crystal  symmetry  theory  result
LiBSe2  I-42d, No. 122  an optimally tuned hybrid (PBE-based, with a spin-orbit correction)  calculated optimally tuned hybrid-functional separation between the lowest direct gap and the fundamental gap 0.00 eV
Ag2CdSiSe3S  Cm, No. 8  an optimally tuned hybrid (PBE-based, with a spin-orbit correction)  calculated optimally tuned hybrid-functional separation between the lowest direct gap and the fundamental gap 0.11 eV
Ba2MgTeO6  Fm-3m, No. 225  an optimally tuned hybrid (PBE-based, with a spin-orbit correction)  calculated optimally tuned hybrid-functional separation between the lowest direct gap and the fundamental gap 0.00 eV
BeSiP2  I-42d, No. 122  an optimally tuned hybrid (PBE-based)  calculated optimally tuned hybrid-functional separation between the lowest direct gap and the fundamental gap 0.00 eV; optimally tuned αSR 23.6 %; ⟨r²⟩ − ⟨r⟩² of the Wannier function used for tuning 2.95 Å²